Rb<sub>4</sub>Al<sub>2</sub>S<sub>5</sub> [#33]
functional: r2SCAN+rVV10
average Bader charge of Rb: 0.81 e
average Bader charge of Al: 2.34 e
average Bader charge of S: -1.59 e

Mg<sub>3</sub>Zr<sub>2</sub>Ga<sub>3</sub> [#47]
functional: DFT-r2SCAN
average Bader charge of Mg: 1.22 e
average Bader charge of Zr: 0.63 e
average Bader charge of Ga: -1.64 e